Computed values

1. HfO2 [Pca21], interstitial Si, in the growth that favours it most: r2SCAN with HSE06 band edges formation energy with the Fermi level at midgap 2.50 eV